Calculated properties

1. intermetallic SrCuAg (No. 119): r2SCAN meta-GGA Sr 4d PDOS at EF (states/eV/Sr atom) 0.52, Cu 3d PDOS at EF (states/eV/Cu atom) 0.064, Ag 4d PDOS at EF (states/eV/Ag atom) 0.030
2. intermetallic BaCu5In2 (No. 71): r2SCAN meta-GGA Ba 5d PDOS at EF (states/eV/Ba atom) 0.65, Cu 3d PDOS at EF (states/eV/Cu atom) 0.091, In 5s PDOS at EF (states/eV/In atom) 0.087, In 5p PDOS at EF (states/eV/In atom) 0.67
3. intermetallic La5Y2In4 (No. 10): r2SCAN meta-GGA La 5d PDOS at EF (states/eV/La atom) 0.96, La 4f PDOS at EF (states/eV/La atom) 0.11, Y 4d PDOS at EF (states/eV/Y atom) 0.93, In 5s PDOS at EF (states/eV/In atom) 0.028, In 5p PDOS at EF (states/eV/In atom) 0.29
4. titanium telluride Ti3Te4 (No. 176): r2SCAN+rVV10 Ti 3d PDOS at EF (states/eV/Ti atom) 0.85, Te 5s PDOS at EF (states/eV/Te atom) 0.003, Te 5p PDOS at EF (states/eV/Te atom) 0.064
5. cesium tantalum sulfide CsTa2S4 (No. 58): r2SCAN+rVV10 Ta 5d PDOS at EF (states/eV/Ta atom) 0.90, S 3p PDOS at EF (states/eV/S atom) 0.093
6. Y2Ga3Ge2 (C2/m): r2SCAN meta-GGA Y 4d PDOS at EF (states/eV/Y atom) 0.41, Ga 4s PDOS at EF (states/eV/Ga atom) 0.055, Ga 4p PDOS at EF (states/eV/Ga atom) 0.17, Ge 4s PDOS at EF (states/eV/Ge atom) 0.024, Ge 4p PDOS at EF (states/eV/Ge atom) 0.16
7. La2Mo2Ge2C (C2/m): r2SCAN meta-GGA La 5d PDOS at EF (states/eV/La atom) 0.25, La 4f PDOS at EF (states/eV/La atom) 0.040, Mo 4d PDOS at EF (states/eV/Mo atom) 0.54, Ge 4s PDOS at EF (states/eV/Ge atom) 0.009, Ge 4p PDOS at EF (states/eV/Ge atom) 0.072, C 2p PDOS at EF (states/eV/C atom) 0.043
8. intermetallic VFeRh2 (No. 123): r2SCAN meta-GGA V 3d PDOS at EF (states/eV/V atom) 0.99, Fe 3d PDOS at EF (states/eV/Fe atom) 0.62, Rh 4d PDOS at EF (states/eV/Rh atom) 0.46
9. Ba2InSi (Amm2): r2SCAN meta-GGA Ba 5d PDOS at EF (states/eV/Ba atom) 0.47, In 5s PDOS at EF (states/eV/In atom) 0.015, In 5p PDOS at EF (states/eV/In atom) 0.65, Si 3p PDOS at EF (states/eV/Si atom) 0.18
10. chromium rhodium selenide CrRh2Se4 (No. 12): r2SCAN meta-GGA Cr 3d PDOS at EF (states/eV/Cr atom) 0.45, Rh 4d PDOS at EF (states/eV/Rh atom) 0.26, Se 4p PDOS at EF (states/eV/Se atom) 0.14
11. intermetallic LaNiCu2 (No. 160): r2SCAN meta-GGA La 5d PDOS at EF (states/eV/La atom) 0.65, La 4f PDOS at EF (states/eV/La atom) 0.058, Ni 3d PDOS at EF (states/eV/Ni atom) 0.48, Cu 3d PDOS at EF (states/eV/Cu atom) 0.12
12. vanadium chromium zinc carbide V2Cr4Zn3C3 (No. 15): r2SCAN meta-GGA V 3d PDOS at EF (states/eV/V atom) 0.94, Cr 3d PDOS at EF (states/eV/Cr atom) 0.94, Zn 3d PDOS at EF (states/eV/Zn atom) 0.016, C 2p PDOS at EF (states/eV/C atom) 0.073
13. MnNi12Ga3 (P4/mmm): r2SCAN meta-GGA Mn 3d PDOS at EF (states/eV/Mn atom) 0.35, Ni 3d PDOS at EF (states/eV/Ni atom) 0.55, Ga 4s PDOS at EF (states/eV/Ga atom) 0.098, Ga 4p PDOS at EF (states/eV/Ga atom) 0.16
14. LaY3Se4 (Pm-3m): r2SCAN+rVV10 La 5d PDOS at EF (states/eV/La atom) 0.69, La 4f PDOS at EF (states/eV/La atom) 0.23, Y 4d PDOS at EF (states/eV/Y atom) 0.91, Se 4p PDOS at EF (states/eV/Se atom) 0.080
15. Zr3NiIr2Zn2Al (No. 38): r2SCAN meta-GGA Zr 4d PDOS at EF (states/eV/Zr atom) 1.04, Ni 3d PDOS at EF (states/eV/Ni atom) 0.46, Ir 5d PDOS at EF (states/eV/Ir atom) 0.46, Zn 3d PDOS at EF (states/eV/Zn atom) 0.014, Al 3p PDOS at EF (states/eV/Al atom) 0.62
16. tantalum ruthenium germanide Ta2Ru5Ge (No. 55): r2SCAN meta-GGA Ta 5d PDOS at EF (states/eV/Ta atom) 0.20, Ru 4d PDOS at EF (states/eV/Ru atom) 0.66, Ge 4s PDOS at EF (states/eV/Ge atom) 0.031, Ge 4p PDOS at EF (states/eV/Ge atom) 0.14